## rhombohedral LuGa(BO₃)₂ (#148)
r²SCAN (on a learned potential's structures, which DFT didn't relax again where its forces were small, with any size correction from that potential's own relaxations) results
diffusion barrier of interstitial hydrogen along the most favourable path: 0.672 eV